Simulation summary

r2SCAN + spin-orbit coupling run on cinnabar HgTe (remark: The undoped crystal's own electrons and holes change the coefficient by 10 μV/K or more up to 10¹⁸ per cm³ at 600 K and up to 10¹⁹ at 900 K, and the second set's often at heavier doping and lower temperature too. Those values, of which some even have their sign reversed, hang on the gap, and on giving electrons and holes the same relaxation time. r2SCAN usually makes a gap too narrow. HSE06 gives these bands a gap of 0.89 eV) finished: undoped conductivity σ divided by scattering time τ at 600 K = 0.014 ×10¹⁸ per Ω m s, undoped conductivity σ divided by scattering time τ at 900 K = 0.22 ×10¹⁸ per Ω m s
r2SCAN+U run on BiMn7O12 (space group Cm) finished: volume per atom = 10.5 Å³/atom
r²SCAN run on Ca2Ga4Pd3Si (space group P-4m2) finished: D(E_F) = 0.40 per eV per atom
r²SCAN run on FeGeTa (space group P4/nmm) finished: electronic density of states N(E_F) with SO coupling = 0.37 per eV per atom
r²SCAN run on Fr3H6Ir (space group Fm-3m) finished: average electron effective mass = 0.60 mₑ
PBEsol+U run on GeLi2MnSe4 (space group I-42m), 120° magnetic spiral finished: largest local spin magnetic moment μ_spin = 4.578 Bohr magnetons, E − E(FM start) = -2.633 meV per Mn atom
r²SCAN run on Ag2AlSr (space group P63/mmc) finished: average QTAIM charge of Sr = 1.41 e, average QTAIM charge of Ag = -1.10 e, average QTAIM charge of Al = 0.79 e
RPA@r2SCAN run on Zn2N (space group P42/mnm) finished: formation energy = 0.32 eV/atom
r²SCAN run on Cs2O4W (space group Pnma) finished: average electron effective mass = 0.56 mₑ
r2SCAN+rVV10 run on Ba5OS4 (space group I4) finished: Ba RMS displacement per axis at 298 K = 0.110 Å, O RMS displacement per axis at 298 K = 0.151 Å, S RMS displacement per axis at 298 K = 0.107 Å
PET-MAD-S 1.6 (machine-learned potential) run on MnSi2V5 (space group P-4m2), uniaxial strain ε = -0.75% along [001] finished: volume per atom = 12.4 Å³/atom
r²SCAN run on Sc3Cu4Sn2Si2 (space group Immm) finished: unscreened Drude plasma energy = 3.08 eV, minimum principal-axis bare plasma energy ħω_p,min = 2.36 eV, first (lowest) plasmon energy = 15.59 eV, solar absorptance α_s (opaque) = 49 %, visible light transmission (VLT) through a 10 nm film = 21 %, spectral extent of optical hyperbolicity = 0.00 eV
r2SCAN+D3(BJ)-ATM+SOC run on Au5Sn (space group R32), uniaxial strain ε = +0.75% along [0001] finished: computed VBM–CBM gap = 0.00 eV [lab value: unstrained Au5Sn (R32): band gap 0 eV (a metal, no gap)]
r2SCAN with HSE06 band edges run on GaN3Sr3 (space group P63/m), point defect Sr_Ga finished: zero-phonon line (ZPL) for hole capture at q = -1 = 1.08 eV, Franck–Condon shift for hole capture at charge -1 = 0.32 eV, mean phonon energy E_ph for capture of a hole by the -1 charge state = 36 meV, HR factor S, lower limit (h⁺ capture, charge state -1) = 9.1, classical hole capture barrier from the configuration coordinate diagram (initial charge -1) = 0.44 eV, free-to-bound emission peak (radiative hole capture, initial q = -1) = 0.75 eV
GFN1-xTB (tight binding) run on MgTi2O4 (space group Fd-3m), +1% uniaxial strain along [001] finished: D(E) averaged from about 0.4 eV below to about 0.4 eV above E_F = 1.105 states/eV per atom, elastic strain energy = 0.124 meV atom⁻¹, applied uniaxial stress (σ > 0 for tension) = 0.408 GPa
r²SCAN run on spinel MnO4Ti2 finished: shear modulus G = 46 GPa, modulus of elasticity in tension = 127 GPa